Simulation summary

formula	space group	functional	result
N1 Nb1	P6_3mc	PET-OMat-S (machine-learned potential)	unit cell volume 53.75 Å³; number of formula units Z 2
Al5 As2 P1 Sb2	Imm2	HSE06	unit cell volume 496.2 Å³; number of atoms in the cell 20